First-principles data

La$_3$AgIn$_2$ in P$\bar{3}$m1 was studied in r2SCAN meta-GGA, where its bare plasma frequency ω$_{pl}$ equals 2.12 eV, its rms band velocity at the Fermi level equals 2.41 ×10⁵ m/s, its product of resistivity and mean free path equals 33.0 ×10⁻¹⁶ Ω m², its ħω_p,min equals 1.74 eV, its ω$_p$,max equals 2.29 eV and its ρλ along the most favorable axis equals 29.9 ×10⁻¹⁶ Ω m².
MgMn$_3$C in P4mm was studied in r2SCAN meta-GGA, where its bare plasma frequency ω$_{pl}$ equals 1.58 eV, its rms band velocity at the Fermi level equals 1.81 ×10⁵ m/s, its product of resistivity and mean free path equals 58.9 ×10⁻¹⁶ Ω m², its ħω_p,min equals 0.90 eV, its ω$_p$,max equals 1.83 eV and its ρλ along the most favorable axis equals 46.0 ×10⁻¹⁶ Ω m².
Within r2SCAN meta-GGA, CaAuGaAl in Cmc2$_1$ is found to have a bare plasma frequency ω$_{pl}$ of 4.57 eV, an rms band velocity at the Fermi level of 7.63 ×10⁵ m/s, a product of resistivity and mean free path of 18.9 ×10⁻¹⁶ Ω m², a ħω_p,min of 4.07 eV, an ω$_p$,max of 5.36 eV and a ρλ along the most favorable axis of 13.9 ×10⁻¹⁶ Ω m².
KIrIn$_3$ in Pm$\bar{3}$m was studied in r2SCAN meta-GGA, where its bare plasma frequency ω$_{pl}$ equals 2.82 eV, its rms band velocity at the Fermi level equals 3.78 ×10⁵ m/s and its product of resistivity and mean free path equals 24.7 ×10⁻¹⁶ Ω m².
Hf$_6$PdTe$_2$ in P$\bar{6}$2m was studied in r2SCAN meta-GGA, where its bare plasma frequency ω$_{pl}$ equals 3.09 eV, its rms band velocity at the Fermi level equals 4.15 ×10⁵ m/s, its product of resistivity and mean free path equals 21.9 ×10⁻¹⁶ Ω m², its ħω_p,min equals 1.21 eV, its ω$_p$,max equals 5.08 eV and its ρλ along the most favorable axis equals 8.19 ×10⁻¹⁶ Ω m².
NiPd$_5$Cu$_2$ in Pbam was studied in r2SCAN meta-GGA, where its bare plasma frequency ω$_{pl}$ equals 4.76 eV, its rms band velocity at the Fermi level equals 4.23 ×10⁵ m/s, its product of resistivity and mean free path equals 12.2 ×10⁻¹⁶ Ω m², its ħω_p,min equals 4.41 eV, its ω$_p$,max equals 5.14 eV and its ρλ along the most favorable axis equals 10.9 ×10⁻¹⁶ Ω m².
Within r2SCAN meta-GGA, MoCrP2 in P63/mmc is found to have a bare plasma frequency ω$_{pl}$ of 1.58 eV, an rms band velocity at the Fermi level of 2.12 ×10⁵ m/s, a product of resistivity and mean free path of 45.5 ×10⁻¹⁶ Ω m², a ħω_p,min of 1.53 eV, an ω$_p$,max of 1.61 eV and a ρλ along the most favorable axis of 45.4 ×10⁻¹⁶ Ω m².
Within r2SCAN meta-GGA, WNi$_2$RhPt$_2$ in Pmc2$_1$ is found to have a bare plasma frequency ω$_{pl}$ of 2.97 eV, an rms band velocity at the Fermi level of 2.33 ×10⁵ m/s, a product of resistivity and mean free path of 15.0 ×10⁻¹⁶ Ω m², a ħω_p,min of 2.63 eV, an ω$_p$,max of 3.53 eV and a ρλ along the most favorable axis of 12.1 ×10⁻¹⁶ Ω m².
SrRh$_3$As$_2$ in C2/m was studied in r2SCAN meta-GGA, where its bare plasma frequency ω$_{pl}$ equals 2.32 eV, its rms band velocity at the Fermi level equals 2.85 ×10⁵ m/s, its product of resistivity and mean free path equals 28.4 ×10⁻¹⁶ Ω m², its ħω_p,min equals 1.38 eV, its ω$_p$,max equals 3.06 eV and its ρλ along the most favorable axis equals 16.3 ×10⁻¹⁶ Ω m².
Within r2SCAN meta-GGA, RuB$_4$ in Pmmn is found to have a bare plasma frequency ω$_{pl}$ of 2.53 eV, an rms band velocity at the Fermi level of 6.15 ×10⁵ m/s, a product of resistivity and mean free path of 49.9 ×10⁻¹⁶ Ω m², a ħω_p,min of 1.77 eV, an ω$_p$,max of 3.53 eV and a ρλ along the most favorable axis of 26.9 ×10⁻¹⁶ Ω m².
Within r2SCAN meta-GGA, HfTi$_2$InN in P4/mmm is found to have a bare plasma frequency ω$_{pl}$ of 1.76 eV, an rms band velocity at the Fermi level of 2.04 ×10⁵ m/s, a product of resistivity and mean free path of 34.9 ×10⁻¹⁶ Ω m², a ħω_p,min of 1.75 eV, an ω$_p$,max of 1.78 eV and a ρλ along the most favorable axis of 34.7 ×10⁻¹⁶ Ω m².
Within r2SCAN meta-GGA, YMg$_4$Ag in Pmma is found to have a bare plasma frequency ω$_{pl}$ of 3.98 eV, an rms band velocity at the Fermi level of 5.36 ×10⁵ m/s, a product of resistivity and mean free path of 18.0 ×10⁻¹⁶ Ω m², a ħω_p,min of 3.32 eV, an ω$_p$,max of 4.71 eV and a ρλ along the most favorable axis of 14.1 ×10⁻¹⁶ Ω m².
Within r2SCAN meta-GGA, YSc$_2$Al$_3$ in P4/mmm is found to have a bare plasma frequency ω$_{pl}$ of 3.39 eV, an rms band velocity at the Fermi level of 4.88 ×10⁵ m/s, a product of resistivity and mean free path of 22.0 ×10⁻¹⁶ Ω m², a ħω_p,min of 2.99 eV, an ω$_p$,max of 3.57 eV and a ρλ along the most favorable axis of 20.0 ×10⁻¹⁶ Ω m².
Sr$_2$Au$_4$In$_3$Bi in P$\bar{4}$m2 was studied in r2SCAN meta-GGA, where its bare plasma frequency ω$_{pl}$ equals 4.41 eV, its rms band velocity at the Fermi level equals 6.38 ×10⁵ m/s, its product of resistivity and mean free path equals 17.0 ×10⁻¹⁶ Ω m², its ħω_p,min equals 2.69 eV, its ω$_p$,max equals 5.05 eV and its ρλ along the most favorable axis equals 13.2 ×10⁻¹⁶ Ω m².
Within r2SCAN meta-GGA, Ti4PS5 in C2/m is found to have a bare plasma frequency ω$_{pl}$ of 3.12 eV, an rms band velocity at the Fermi level of 3.55 ×10⁵ m/s, a product of resistivity and mean free path of 19.0 ×10⁻¹⁶ Ω m², a ħω_p,min of 1.83 eV, an ω$_p$,max of 4.13 eV and a ρλ along the most favorable axis of 11.5 ×10⁻¹⁶ Ω m².
Within r2SCAN meta-GGA, SrInGa in Imm2 is found to have a bare plasma frequency ω$_{pl}$ of 2.50 eV, an rms band velocity at the Fermi level of 5.54 ×10⁵ m/s, a product of resistivity and mean free path of 47.2 ×10⁻¹⁶ Ω m², a ħω_p,min of 2.25 eV, an ω$_p$,max of 2.92 eV and a ρλ along the most favorable axis of 35.6 ×10⁻¹⁶ Ω m².